First-principles data

DFT (r2SCAN) run on Al₃U₂C₄ (space group No. 194) finished: unit cell volume (Z = 2) = 238.3 Å³, volume per atom = 13.24 Å³
PBEsol+D3 run on BiSrO₃ (space group No. 148) finished: unit cell volume (hexagonal axes) = 477.5 Å³, number of formula units Z = 6
hybrid DFT (HSE06) run on Ga₄IrPdLa₂ (space group No. 38) finished: unit cell volume (Z = 2) = 329.3 Å³
r2SCAN+rVV10 run on Ir₂CrO₇ (space group No. 36) finished: unit cell volume (Z = 4) = 428.8 Å³
WC run on HfZr3Pd2 (space group P4mm) finished: unit cell volume = 116.0 Å³, number of formula units Z = 1
r2SCAN+rVV10 run on C3H12BiCl3N6S3 (space group Cc) finished: unit cell volume (Z = 4) = 1493 Å³
PET-OMAD-S (machine-learned potential) run on AlAg₄Ca₅ (space group No. 123) finished: unit cell volume = 243.0 Å³, number of formula units Z = 1
GFN1-xTB (tight binding) run on ordered InP₀.₂₅As₀.₅Sb₀.₂₅ (space group No. 38) finished: unit cell volume (16 atoms) = 462.5 Å³